Calculated properties

Compound & Space group & Method & Unit cell volume (20 atoms) [Å³] \\
\hline
Cs$_{2}$P$_{2}$S$_{6}$ & Immm & DFT (r2SCAN) & 631.4 \\